* Aurivillius-phase strontium bismuth tantalate (Cmc21), Zr incorporated on the Ta sublattice (ZrTa): derived from HSE06, and from the study of a defect (r²SCAN, against HSE06's band edges) impurity acceptor level depth, measured from the closest band edge 0.80 eV